Calculated properties

K2SnP2 in Ibam by r2SCAN+rVV10 → avg. Bader charge (K) 0.79 e, avg. Bader charge (Sn) 0.91 e, avg. Bader charge (P) -1.25 e
GaPdSnSr in R3m, rhombohedral by DFT (r2SCAN) → avg. Bader charge (Sr) 1.38 e, avg. Bader charge (Pd) -1.01 e, avg. Bader charge (Ga) -0.10 e, avg. Bader charge (Sn) -0.27 e
AlAu2Pd in Fmmm, orthorhombic by DFT (r2SCAN) → avg. Bader charge (Au) -0.71 e, avg. Bader charge (Pd) -0.54 e, avg. Bader charge (Al) 1.95 e
AgK2Se6U2 in C2/m, monoclinic by r2SCAN+rVV10 → avg. Bader charge (K) 0.81 e, avg. Bader charge (Ag) 0.42 e, avg. Bader charge (U) 2.00 e, avg. Bader charge (Se) -1.01 e
Ag5Ba6Ge in Immm, orthorhombic by DFT (r2SCAN) → avg. Bader charge (Ba) 1.15 e, avg. Bader charge (Ag) -1.04 e, avg. Bader charge (Ge) -1.72 e
C6H24N4O8 in P-1, triclinic by r2SCAN+rVV10 → avg. Bader charge (C) 0.57 e, avg. Bader charge (H) 0.40 e, avg. Bader charge (O) -1.24 e, avg. Bader charge (N) -0.78 e
C7H13CoN6 in P21/m, monoclinic by r2SCAN+rVV10 → avg. Bader charge (Co) 1.13 e, avg. Bader charge (C) 0.54 e, avg. Bader charge (N) -1.27 e, avg. Bader charge (H) 0.21 e
cadmium germanium nitride in I-42d, tetragonal by DFT (r2SCAN) → avg. Bader charge (Cd) 1.05 e, avg. Bader charge (Ge) 2.08 e, avg. Bader charge (N) -1.57 e
ZrNbPd in P4/nmm by DFT (r2SCAN) → avg. Bader charge (Zr) 1.36 e, avg. Bader charge (Nb) -0.31 e, avg. Bader charge (Pd) -1.05 e
vanadium dibromide in R-3m, rhombohedral by r2SCAN+U+rVV10 → avg. Bader charge (V) 1.34 e, avg. Bader charge (Br) -0.67 e
PtV3Zr2 in P63/mmc, hexagonal by DFT (r2SCAN) → avg. Bader charge (Zr) 1.30 e, avg. Bader charge (V) -0.02 e, avg. Bader charge (Pt) -2.56 e
SnTi3Zn2 in Cmmm, orthorhombic by DFT (r2SCAN) → avg. Bader charge (Ti) 0.96 e, avg. Bader charge (Zn) -0.85 e, avg. Bader charge (Sn) -1.19 e